DFT results

YBiS (space group No. 129); hybrid DFT (HSE06); calculated band gap with spin-orbit coupling 0.00 eV
Nb14WIr (space group No. 65); DFT (r2SCAN); calculated band gap with spin-orbit coupling 0.00 eV
Mn3Ir (space group Cmcm); DFT (r2SCAN); calculated band gap with spin-orbit coupling 0.00 eV; vs lab value: Mn3Ir (L12 (AuCu3 type), Pm-3m): band gap = 0 eV (metallic, no gap)
In3Ga7Sn2 (space group P2/m); DFT (r2SCAN); calculated band gap with spin-orbit coupling 0.00 eV
i-MAX Sc2W4Al3C3; DFT (r2SCAN); calculated band gap with spin-orbit coupling 0.00 eV
La2AuGa3 (space group No. 69); DFT (r2SCAN); calculated band gap with spin-orbit coupling 0.00 eV
AgBi2SnS5 (space group No. 36); hybrid DFT (HSE06); calculated band gap with spin-orbit coupling 0.00 eV
La3BiPN (space group No. 11); r2SCAN+rVV10; calculated band gap with spin-orbit coupling 0.00 eV
KV5Te8 (space group No. 12); r2SCAN+rVV10; calculated band gap with spin-orbit coupling 0.00 eV
Sr5Au3 (space group I4/mcm); DFT (r2SCAN); calculated band gap with spin-orbit coupling 0.00 eV
BiCu3Ni4O12 (space group Im-3); r2SCAN+U; calculated band gap with spin-orbit coupling 0.00 eV
Cd0.371Mg0.629Se (space group F-43m), random alloy; hybrid DFT (HSE06); calculated band gap with spin-orbit coupling 2.62 eV; calculated gap bowing 0.54 eV
TlLu7Ge4O20 (space group Pc); hybrid DFT (HSE06); calculated band gap with spin-orbit coupling 3.83 eV
Sc2BiTe (space group No. 57); r2SCAN+rVV10; calculated band gap with spin-orbit coupling 0.00 eV
Cu5Au2Ga2 (space group No. 2); DFT (r2SCAN); calculated band gap with spin-orbit coupling 0.00 eV
Nb3WMo4 (space group No. 123); DFT (r2SCAN); calculated band gap with spin-orbit coupling 0.00 eV
Y2Pt3ZnGa4 (space group P-4m2); DFT (r2SCAN); calculated band gap with spin-orbit coupling 0.00 eV
Sr2Ca3LaTe6 (space group No. 12); r2SCAN+rVV10; calculated band gap with spin-orbit coupling 0.00 eV
Y6TeSe5 (space group No. 12); hybrid DFT (HSE06); calculated band gap with spin-orbit coupling 0.00 eV
AlGaN (Al content 11.7%) (space group No. 186), random alloy; hybrid DFT (HSE06); calculated band gap with spin-orbit coupling 3.46 eV; calculated gap bowing 0.19 eV
Fe4PdPt5 (space group P4/mmm); DFT (r2SCAN); calculated band gap with spin-orbit coupling 0.00 eV
Mo2Pt9Zn (space group No. 123); DFT (r2SCAN); calculated band gap with spin-orbit coupling 0.00 eV
BPAs (As content 36.9%) (space group No. 216), random alloy; hybrid DFT (HSE06); calculated band gap with spin-orbit coupling 1.85 eV; calculated gap bowing 0.10 eV
WPt12Cu3 (space group No. 123); DFT (r2SCAN); calculated band gap with spin-orbit coupling 0.00 eV